DFT results

When ullmannite-type PdSbS (P2<sub>1</sub>3) is calculated with r2SCAN, the average Bader charge of Pd is -0.09 e, the average Bader charge of Sb is 0.82 e and the average Bader charge of S is -0.73 e. We ran r2SCAN on Sr<sub>2</sub>Pt<sub>4</sub>ZnSn<sub>3</sub> (P-4m2) and found that its average Bader charge of Sr is 1.46 e, its average Bader charge of Pt is -1.23 e, its average Bader charge of Zn is 0.38 e and its average Bader charge of Sn is 0.55 e. We ran r2SCAN on CaLaIrGe<sub>2</sub> (C2/m) and found that its average Bader charge of Ca is 1.37 e, its average Bader charge of La is 1.59 e, its average Bader charge of Ir is -1.41 e and its average Bader charge of Ge is -0.78 e. When Mg<sub>3</sub>Zr<sub>13</sub> (Amm2) is calculated with r2SCAN, the average Bader charge of Mg is 1.29 e and the average Bader charge of Zr is -0.30 e. We ran r2SCAN on BaSr<sub>2</sub>Zn<sub>4</sub> (Immm) and found that its average Bader charge of Ba is 1.15 e, its average Bader charge of Sr is 1.23 e and its average Bader charge of Zn is -0.90 e. When Na3TiF6 (P21/c) is calculated with r2SCAN+U, the average Bader charge of Na is 0.91 e, the average Bader charge of Ti is 2.19 e and the average Bader charge of F is -0.82 e. When C<sub>13</sub>H<sub>9</sub>N<sub>3</sub>O<sub>6</sub>S<sub>2</sub> (P-1) is calculated with r2SCAN+rVV10, the average Bader charge of C is 0.01 e, the average Bader charge of H is 0.12 e, the average Bader charge of O is -0.48 e, the average Bader charge of N is 0.39 e and the average Bader charge of S is 0.27 e. We ran r2SCAN on Ba<sub>2</sub>Pt<sub>4</sub>Zn<sub>3</sub>In (P-4m2) and found that its average Bader charge of Ba is 1.31 e, its average Bader charge of Pt is -1.07 e, its average Bader charge of Zn is 0.36 e and its average Bader charge of In is 0.57 e. We ran r2SCAN+rVV10 on La<sub>3</sub>Bi<sub>2</sub>S (P-3m1) and found that its average Bader charge of La is 1.55 e, its average Bader charge of Bi is -1.56 e and its average Bader charge of S is -1.53 e. When Y2GeTe (R3m) is calculated with r2SCAN+rVV10, the average Bader charge of Y is 1.72 e, the average Bader charge of Ge is -2.08 e and the average Bader charge of Te is -1.37 e. When K<sub>4</sub>AgNp<sub>3</sub>O<sub>12</sub> (Im-3m) is calculated with r2SCAN+U, the average Bader charge of K is 0.87 e, the average Bader charge of Ag is 0.98 e, the average Bader charge of Np is 2.82 e and the average Bader charge of O is -1.08 e. We ran r2SCAN+rVV10 on NbAt<sub>2</sub>Cl<sub>2</sub> (Immm) and found that its average Bader charge of Nb is 1.66 e, its average Bader charge of At is -0.23 e and its average Bader charge of Cl is -0.59 e.